DFT results

At the DFT (r2SCAN) level, AlZn2Ag9 (P4/mmm, tetragonal) shows a ΔE_f of -0.01 eV per atom. At the DFT (PBEsol) level, FeZr3 (I-42m, tetragonal) shows a net magnetization of 0.00 μ_B/atom. According to r2SCAN+rVV10, the ordered HgSe0.25S0.75 (230) surface (Pmn21, orthorhombic) (remark: perhaps lowered by a distortion) has a surface energy γ of 0.27 J/m². At the DFT (r2SCAN) level, InRu2Pa (Fm-3m, cubic) shows a net magnetization of 0.00 μ_B/atom. According to r2SCAN+rVV10, C21H40N8O11 (P1) has a mean atomic volume of 8.3 A^3/atom. According to r2SCAN+rVV10, W(110)/zircon-type ZrSiO4(101) (remark: this method failed a lab check: a work of adhesion's change between two substrates) has a work of separation W_sep of 1.76 J/m², a W_ad (capped at 2γ_metal) of 1.76 J/m² and an angle of contact of 123 degrees. At the r2SCAN+rVV10 shifted to the HSE06 gap level, KSO2Br (Pmmn, orthorhombic) shows a refractive index along the a axis at 589 nm of 3.12, a refractive index along the b axis at 589 nm of 1.79 and an index of refraction along c at a wavelength of 589 nm of 1.76. At the HSE06 + spin-orbit coupling level, negative charge carriers (e⁻) in ordered BaTe0.5Se1.5 (Immm, orthorhombic) shows a highest power factor normalised by the relaxation time at 300 K of 3.6 ×10¹⁰ W/(m K² s) and a highest power factor normalised by the relaxation time at 900 K of 1.6 ×10¹⁰ W/(m K² s).